With TM, we obtain for InPS2Se2 [C2] a formation energy of -0.36 eV per atom.
With r2SCAN+U, we obtain for a substitutionally disordered alloy of VxCr1−xO2 (x = 0.25) [Pmma] (remark: The cell didn't keep the structure that is given, since the atoms of one kind of site moved 0.10 Å together, so its values are those of a distorted form) a formation energy of -2.19 eV per atom.
Calculations on Ga13Nb5 [Cmmm] with r2SCAN yield a formation energy of -0.36 eV per atom.
Calculations on AlCuMn [P4/nmm] with WC (remark: doubtful: it includes the strain energy of another functional's geometry) yield a formation energy of -0.23 eV per atom.
Calculations on SrCr3B4O12 [R32] with r2SCAN+U yield a formation energy of -2.60 eV per atom.
Calculations on ordered Cd0.75Zn0.25Te0.5Se0.5 [Cm] (ordering with P1 symmetry, 50% of pairs unlike) with mBEEF (remark: doubtful: it includes the strain energy of another functional's geometry) yield a formation energy of -0.60 eV per atom.
Calculations on PbInScI6 [P312] with PBEsol yield a formation energy of -1.04 eV per atom.
With r2SCAN, we obtain for BaSrCaMoO6 [F-43m] a formation energy of -2.90 eV per atom.
With r2SCAN, we obtain for Ga2ZnCu2Pt2 [C2/m] a formation energy of -0.40 eV per atom.
With r2SCAN, we obtain for ordered Ga2.5Al7.5O13 [R-3m] a formation energy of -2.87 eV per atom.
Calculations on C4H5CuN2S3 [P21/c] with r2SCAN+rVV10 yield a formation energy of -0.04 eV per atom.
With HSE06, we obtain for CuGaAl [P4/nmm] (remark: doubtful: it includes the strain energy of another functional's geometry) a formation energy of -0.13 eV per atom.
Calculations on Tl2O [R-3m] with r2SCAN yield a formation energy of -0.66 eV per atom. Measurements on Tl2O (hexagonal, R-3m) find a formation enthalpy of -178 kJ/mol (298 K).
With r2SCAN+U, we obtain for V2Cu5O10 [P21/c] a formation energy of -1.45 eV per atom.
With LDA, we obtain for NiPtCoSi3 [R3m] (remark: doubtful: it includes the strain energy of another functional's geometry) a formation energy of -0.44 eV per atom.
Calculations on Ruddlesden–Popper Ti3Sr4O10 with r2SCAN+rVV10 yield a formation energy of -3.48 eV per atom.